Calculated properties

| compound | symmetry | theory | remark | result |
|---|---|---|---|---|
| non-crystalline C-N-Si-H (23 at.% N, 17 at.% Si and 15 at.% H, balance C, 3.127 g/cc) | - | r²SCAN+rVV10 | a learned potential made the glass | Young's modulus 377.154 GPa; average coordination number 3.641; average bond length 1.618 Å; ΔE$_f$ -0.054 eV/atom; P 19.437 GPa |
| non-crystalline C-Si-H (36 at.% Si and 20 at.% H, balance C, 2.317 g/cc) | - | r²SCAN+rVV10 | a learned potential made the glass | Young's modulus 186.899 GPa; average bond length 1.897 Å; ΔE$_f$ 0.111 eV/atom; P -5.735 GPa |
| non-crystalline Si-C-H (26 at.% C and 8 at.% H, balance Si, 2.214 g/cc) | - | r²SCAN+rVV10 | a learned potential made the glass | Young's modulus 123.298 GPa; average bond length 2.124 Å; ΔE$_f$ 0.251 eV/atom; P -5.255 GPa |
| PtCo$_6$TiHf$_6$CaSb$_7$As | R3m, No. 160 | r2SCAN meta-GGA | - | Young's modulus 183 GPa |